Simulation summary

At the r2SCAN+rVV10 level, a neutral Si vacancy in Sr₃Si₂As₄ [#15] (Si-rich limit) shows a change of net moment of 0.0 μB.

According to r2SCAN, a neutral Ca vacancy in Ca₂B₂O₅ [#14] (4e (0.21, 0.05, 0.29), Ca-rich environment) has a change of net moment of 0.0 μB.

At the r2SCAN+U level, a neutral Fe vacancy in NaFe₃(SO₄)₂(OH)₆ [#5] (Fe-rich chemical potential, lattice site 4c, frac. coords. [0.25, 0.73, 1.0]) shows a change of net moment of 2 μB.

According to r2SCAN, a neutral Ge vacancy in In₄GeS₄ [#205] (Ge-rich limit) has a change of net moment of 0.0 μB.